First-principles data

Compound, Space group, System, Method, Result, lab value
NbWPt2, "Pmmm, No. 47", -, GGA-PBEsol, mean atomic volume 15.4 A^3/atom, -
MgZrRhPd, "F-43m, No. 216", -, r²SCAN, elastic constant C11 146 GPa; elastic constant C12 146 GPa; elastic constant C44 59.4 GPa, -
MgCd2S3, "Cmc21, No. 36", -, r²SCAN, largest linear electro-optic coefficient 2.16 pm/V; maximum electro-optic figure of merit n³r 22.6 pm/V; max. EO figure of merit n³r/εr (εr parallel to the field) 2.72 pm/V, -
calcite calcium carbonate, -, biaxially strained by +1.5% in the (10-10) plane, GGA-PBEsol, minimum optical phonon frequency ω_min at the Γ point (imaginary modes negative) 104.4 cm-1; mean κ_lat (T = 300 K) 3.120 W/(m K); lattice thermal conductivity κ⊥ (normal to c) at room temperature 3.140 W/(m K); c-axis κ_lat at room temperature 3.080 W/(m K); average lattice thermal conductivity of the isotopically pure crystal at room temperature 3.134 W/(m K), "unstrained CaCO3 (R-3c): thermal conductivity = 4.6 W/(m K) (single crystal, in the basal plane, at 273 or 293 K); unstrained CaCO3 (calcite, R-3c): thermal conductivity = 4.5 W/(m K) (298 K, orientation average from single-crystal values), thermal conductivity = 5.4 W/(m K) (single crystal, along c, 273 K)"
WCu2Al, P4mm, -, rMGGAC, theoretical VBM–CBM gap 0.00 eV, -
Mg8RuSn2, "Immm, No. 71", -, r²SCAN, elastic constant C11 113 GPa; elastic constant C12 37.9 GPa; elastic constant C13 10.6 GPa; elastic constant C22 66.7 GPa; elastic constant C23 46.3 GPa, -
TaWTeSe3, "Pm, No. 6", -, r2SCAN+rVV10, elastic constant C46 3.9 GPa, -
AgIr3O8, Cmmm, spin-orbit: if heavy, "Eliashberg theory (on r2SCAN's linear response, with PBEsol's spin-orbit correction)", "r2SCAN-based isotropic Migdal–Eliashberg critical temperature corrected for spin-orbit interaction where applicable 4.6 K; anisotropic Eliashberg Tc (r2SCAN, with any spin-orbit correction) 6.3 K; electron-phonon coupling parameter λel-ph 0.60; ωln 28.8 meV; γ (r2SCAN, with SOC correction if any) 27.26 mJ/(mol K²); London magnetic penetration depth of the defect-free crystal (r2SCAN plus any SOC correction) 105 nm", -